Within BSE on r²SCAN, Cu₂HgGeTeS₃ in #8 is found to have a linear dichroism of the S K edge of 0.44 Mb and a depth of the S K edge's first peak under the conduction band by the Bethe-Salpeter equation of -0.6 eV.